First-principles data

We ran Boltzmann equation in PET-MAD, on a structure that the potential relaxed and DFT didn't on Bi2AgLiSe4 in Imma (temperature: 300) and found that its average phonon linewidth-to-frequency ratio at 300 K from the Boltzmann transport equation with a machine-learned interatomic potential is 20.99 %.
We ran Boltzmann equation in PET-MAD, on a structure that the potential relaxed and DFT didn't on Bi4CaSi3O13 in P63 (temperature: 300) and found that its average phonon linewidth-to-frequency ratio at 300 K from the Boltzmann transport equation with a machine-learned interatomic potential is 12.59 %.